Simulation summary

* VF3 in R-3c: r²SCAN+U volume of the conventional unit cell (hexagonal axes, 24 atoms) 301.7 Å³
* HoRuGa$_{3}$ in Pm$\bar{3}$m: DFT-r2SCAN volume of the conventional unit cell (15 atoms) 257.4 Å³
* RbAs in P2$_{1}$2$_{1}$2$_{1}$: DFT-r2SCAN volume of the conventional unit cell 559.8 Å³, number of formula units Z 8
* B$_{7}$N$_{2}$P$_{2}$As$_{3}$ in Cm: DFT-PBEsol volume of the conventional unit cell 296.5 Å³, number of atoms in the cell 28, volume per atom 10.59 Å³
* SrMgH2F2 in Cmc21: optB86b-vdW volume of the conventional unit cell (Z = 4) 314.6 Å³
* LaPtNiSn in R3m: DFT-r2SCAN volume of the conventional unit cell (hexagonal axes) 258.6 Å³, number of formula units Z 3
* tau-Ta$_{2}$Co$_{21}$B$_{6}$: DFT-PBE volume of the conventional unit cell 1153 Å³, number of atoms in the cell 116
* CsSbSe$_{4}$ in C2/c: r²SCAN+rVV10 volume of the conventional unit cell 802.8 Å³, number of atoms in the cell 24
* Heusler Co2MnSb in Fm-3m: SevenNet-l3i5 (machine-learned potential) volume of the conventional unit cell 218.6 Å³, number of formula units Z 4
* Ca6STeSe4 in C2/m: PET-MAD-S 1.6 (machine-learned potential) volume of the conventional unit cell (24 atoms) 641.0 Å³
* TeAsI in P6$_{3}$mc: r²SCAN+D3(BJ) volume of the conventional unit cell (6 atoms) 191.8 Å³, volume per atom 31.97 Å³
* La$_{2}$Zr$_{2}$O$_{7}$ pyrochlore: DFT-r2SCAN volume of the conventional unit cell 1265 Å³, number of atoms in the cell 88
* Zr$_{2}$VGe$_{6}$ in C222: HSEsol volume of the conventional unit cell (Z = 2) 293.5 Å³
* Hf$_{3}$AlC$_{2}$ MAX phase: DFT-r2SCAN volume of the conventional unit cell (Z = 2) 182.9 Å³
* CsTcBr6 in C2/m: r²SCAN+rVV10 volume of the conventional unit cell 545.6 Å³, number of formula units Z 2
* Ti$_{3}$W$_{3}$Al$_{2}$C$_{4}$ in P3m1: PET-MAD-S 1.6 (machine-learned potential) volume of the conventional unit cell 147.4 Å³, number of atoms in the cell 12
* SrN in C2/m: DFT-r2SCAN volume of the conventional unit cell (16 atoms) 344.1 Å³
* TaNbO$_{4}$ in P$\bar{4}$2$_{1}$m: DFT-PBE volume of the conventional unit cell 143.6 Å³, number of atoms in the cell 12, volume per atom 11.97 Å³
* CdGa$_{2}$Se$_{2}$Te$_{2}$ in C2: DFT-r2SCAN volume of the conventional unit cell 412.5 Å³, number of formula units Z 2
* Ba2SrGaO in P4/mmm: DFT-PBEsol volume of the conventional unit cell (Z = 1) 145.5 Å³
* HfO$_{2}$ in Pnma: DFT-r2SCAN volume of the conventional unit cell (Z = 4) 168.6 Å³
* LiGdN$_{2}$H$_{2}$ in R$\bar{3}$m: r²SCAN+rVV10 volume of the conventional unit cell (hexagonal axes, 18 atoms) 175.0 Å³
* NbRh in Pmma: DFT-PBEsol volume of the conventional unit cell (Z = 2) 61.52 Å³
* KWTeO$_{6}$ in P$\bar{3}$1c: DFT-r2SCAN volume of the conventional unit cell (Z = 2) 288.5 Å³